First-principles data

r²SCAN predicts that Mg6RhPd5 (space group Cmmm) has a states at the Fermi level of 0.31 per eV per atom.

r²SCAN predicts that Na2ZnGe2S6 (space group Cc) has a mean phonon frequency (Na) of 128 cm-1, a mean phonon frequency (Zn) of 144 cm-1, a mean phonon frequency (Ge) of 211 cm-1 and a mean phonon frequency (S) of 243 cm-1.